DFT results

BaSrRu2O6 [No. 225] / DFT (PBE) (remark: another spin order may be lower) / total spin moment per formula unit 3.65 μB
B2 YRh [Pm-3m] / DFT (PBE) / total spin moment per formula unit 0.00 μB
half-Heusler MnPtSn / DFT-LDA / total spin moment per formula unit 3.31 μB
GdPd2In [Fm-3m] / BEEF-vdW (remark: other calculations of this phase find no net moment) / total spin moment per formula unit 7.16 μB
Bi2Ir2O7 [Fd-3m] / r2SCAN meta-GGA / total spin moment per formula unit 0.00 μB
Li4CrOsO6 [No. 5] / r2SCAN+U / total spin moment per formula unit 0.00 μB
Mg6SbP2 [Immm] / r2SCAN meta-GGA / total spin moment per formula unit 0.00 μB
RbPd2As2 [No. 139] / r2SCAN meta-GGA / total spin moment per formula unit 0.00 μB
FeGeO3 clinopyroxene [C2/c] / r2SCAN meta-GGA (remark: other calculations of this phase find no net moment) / total spin moment per formula unit 4.00 μB
KCr3Mn4O12 [No. 204] / PBE+U (remark: another spin order may be lower) / total spin moment per formula unit 23.0 μB
Li11Si6As5Te22 [No. 1] / r2SCAN+rVV10 / total spin moment per formula unit 0.00 μB
Ca3Cr2Si3O12 [No. 230] / r2SCAN+rVV10 (remark: in its own antiferromagnetic order) / total spin moment per formula unit 0.00 μB
TaFeNi2 [P4/mmm] / r2SCAN meta-GGA / total spin moment per formula unit 0.90 μB
Cu5ScO4 [No. 164] / r2SCAN meta-GGA / total spin moment per formula unit 0.00 μB
Ca2CoGe2O7 [No. 113] / r2SCAN meta-GGA / total spin moment per formula unit 0.00 μB
NaGdGe28Te6Se24 [No. 6] / r2SCAN meta-GGA (remark: the magnetic order is undecided) / total spin moment per formula unit 7.00 μB
Mn6Co5In [No. 65] / r2SCAN meta-GGA / total spin moment per formula unit 27.68 μB
cubic perovskite KNiF3 / WC / total spin moment per formula unit 0.00 μB
TmFe4Al8 [No. 139] / r2SCAN meta-GGA (remark: 4f moments left out) / total spin moment per formula unit 6.77 μB
Sc2TcRu3 [No. 194] / r2SCAN meta-GGA / total spin moment per formula unit 0.00 μB
VNiOs2 [No. 63] / r2SCAN meta-GGA / total spin moment per formula unit 0.00 μB
Ta3N [No. 71] / rev-vdW-DF2 / total spin moment per formula unit 0.00 μB
GdCoNi4 [Cmmm] / DFT (PBEsol) (remark: another spin order may be lower) / total spin moment per formula unit 9.62 μB
Ba3TiNb2O9 [P-3m1] / r2SCAN+U / total spin moment per formula unit 0.00 μB